With WC, we obtain for WMoGeSi₃ (Amm2, no. 38) a unit cell volume (12 atoms) of 165.5 Å³ and a volume per atom of 13.79 Å³.
Calculations on TlGa₂Al₃As₆ (P3m1, no. 156) with PBEsol yield a conventional cell volume (12 atoms) of 287.5 Å³.
With MACE-MPA-0 (machine-learned potential), we obtain for RuIr3O8 (R-3) a unit cell volume (hexagonal axes) of 365.2 Å³ and a number of atoms in the cell of 36.
Calculations on SrAg₃Al₂ (P6/mmm, no. 191) with AM05 yield a conventional cell volume (6 atoms) of 120.9 Å³.
Calculations on Ti₂Nb₃Cu₅ (P4/mmm, no. 123) with PET-OMat-S (machine-learned potential) yield a unit cell volume of 148.2 Å³ and a number of atoms in the cell of 10.
Calculations on half-Heusler HfRhBi with r2SCAN yield a unit cell volume (Z = 4) of 259.0 Å³.
With SevenNet-0 (machine-learned potential), we obtain for tin monosulfide (Pnma, no. 62) a cell volume (8 atoms) of 205.2 Å³ and a volume per atom of 25.66 Å³.
Calculations on CaZn₃Bi₂N₆ (P1, no. 1) with PBEsol yield a cell volume V (12 atoms) of 175.1 Å³ and a volume per atom of 14.59 Å³.
Calculations on Sc₃Pd₂Ni (P4/mmm, no. 123) with r2SCAN yield a unit cell volume of 102.7 Å³, a number of formula units Z of 1 and a volume per atom of 17.11 Å³.
With PBEsol, we obtain for α-magnesium a cell volume (2 atoms) of 44.97 Å³.
With r2SCAN, we obtain for germanium a volume of the conventional unit cell of 182.6 Å³, a number of atoms in the cell of 8 and a volume per atom of 22.82 Å³.
Calculations on Hf3C2N (P-3m1) with HSEsol+SOC yield a cell volume V (Z = 1) of 71.78 Å³.
With r²SCAN+rVV10, we obtain for Mg₃HgSe₃S (R3m, no. 160) a cell volume (hexagonal axes) of 619.2 Å³ and a number of atoms in the cell of 24.
Calculations on Er₂NiSb₂ (P-4m2, no. 115) with r2SCAN yield a volume of the unit cell of 120.1 Å³, a number of atoms in the cell of 5 and a volume per atom of 24.01 Å³.
With r2SCAN, we obtain for Sc7P3 (P63mc) a cell volume V of 395.4 Å³, a number of formula units Z of 2 and a volume per atom of 19.77 Å³.
Calculations on Ca₆Zn₂N (P2₁/c, no. 14) with r2SCAN yield a cell volume (18 atoms) of 502.7 Å³ and a volume per atom of 27.93 Å³.
With r2SCAN, we obtain for LaAuZn₂Al (Imm2, no. 44) a cell volume (Z = 2) of 202.7 Å³.
Calculations on rhodium germanide (Pm-3m, no. 221) with r2SCAN yield a conventional cell volume of 28.58 Å³ and a number of atoms in the cell of 2.
Calculations on In₅Ga₃N₈ (C2/m, no. 12) with SevenNet-l3i5 (machine-learned potential) yield a volume of the conventional unit cell (32 atoms) of 379.3 Å³ and a volume per atom of 11.85 Å³.
Calculations on Nb5Fe (Cmmm) with SCAN+rVV10 yield a cell volume (12 atoms) of 197.0 Å³ and a volume per atom of 16.42 Å³.
Calculations on lanthanum niobate (I4₁/a, no. 88) with PBE yield a conventional cell volume (Z = 4) of 346.8 Å³.
With r²SCAN+rVV10, we obtain for Ca₃GeSe₂S₂ (R-3m, no. 166) a conventional cell volume (hexagonal axes, 24 atoms) of 564.2 Å³.
With r2SCAN, we obtain for TiCuSiP (P4/nmm) a cell volume V of 109.0 Å³ and a number of atoms in the cell of 8.
With r2SCAN, we obtain for Sr2AmTiO6 (P4/mmm) a cell volume V of 141.2 Å³ and a number of formula units Z of 1.